First-principles data

* orthorhombic KFeO₂ (Pna2₁, No. 33): r2SCAN+U total magnetic moment 0.00 μB/formula unit
* monoclinic MnCrO₃(SeO₃) (P2₁, No. 4): r2SCAN+U+rVV10 total magnetic moment 0.00 μB/formula unit
* monoclinic RbAlS₂ (C2/c, No. 15): HSEsol total magnetic moment 0.00 μB/formula unit
* orthorhombic Na₂CdGe₂S₆ (Fdd2, No. 43): r2SCAN+rVV10 total magnetic moment 0.00 μB/formula unit
* hexagonal ZrTiNi₃Pt₃ (P6₃/mmc, No. 194): r²SCAN total magnetic moment 0.00 μB/formula unit
* triclinic VB₃O₆ (P-1, No. 2): r2SCAN+U total magnetic moment 0.00 μB/formula unit
* tetragonal CaLaPrZn (I4/mmm, No. 139): PBEsol+SOC (remark: another spin order may be lower) total magnetic moment 2.73 μB/formula unit
* hexagonal KFe₂Hg₉ (P6/mmm, No. 191): PBE (remark: another spin order may be lower) total magnetic moment 5.68 μB/formula unit
* pyrite CoS₂: r2SCAN+D4 total magnetic moment 1.00 μB/formula unit
* cubic NiCu (Pm-3m, No. 221): PBE total magnetic moment 0.20 μB/formula unit
* tetragonal Mn₂AuGe (P4/mmm, No. 123): PBE total magnetic moment 0.00 μB/formula unit
* LaY2Ir (Pnma): r²SCAN (remark: the magnetic order is undecided) total magnetic moment 0.34 μB/formula unit
* GdPd2Si2 (I4/mmm): PBE total magnetic moment 0.00 μB/formula unit
* Co2AgCu2 (C2/m): WC (remark: another spin order may be lower) total magnetic moment 3.27 μB/formula unit
* tetragonal Ti₂Pt₂AlSb (I-42d, No. 122): PBEsol total magnetic moment 0.00 μB/formula unit
* orthorhombic TiSnSb (Fddd, No. 70): PBEsol total magnetic moment 0.00 μB/formula unit